1. bayerite Al(OH)3 in P21/c: r²SCAN+rVV10 ΔE_hull 15 meV atom⁻¹, E_coh 4.67 eV atom⁻¹, crystal density 2.59 g cm⁻³ [experiment: Al(OH)3 (monoclinic, P21/c): density = 2.42 g/cm³ (298 K)]
2. CAtN in No. 160: r²SCAN+D3(BJ) cell volume per atom 27 Å³/atom
3. hexagonal BN(0001) on a BaB₂O₄(11-20) substrate: r²SCAN+rVV10 work of separation per unit area 0.46 J/m2, shortest film–substrate distance 1.55 Å, interface dipole Δ 0.88 eV
4. RhPdCuAl in F-43m: DFT (r2SCAN) average Rh Bader charge -1.15 e, average Pd Bader charge -0.98 e, average Cu Bader charge 0.19 e, average Al Bader charge 1.94 e